DFT results

## PdPtFe2 [P4/mmm], ε_biax = +1.6% in the (001) plane
TPSS results
density of states within about 0.2 eV of the Fermi energy: 0.714 states/eV per atom
average band velocity magnitude at EF: 4.156 10⁵ m/s
spin polarisation of the electronic states near the Fermi level: -60.21 %
maximum local spin moment: 3.029 Bohr magnetons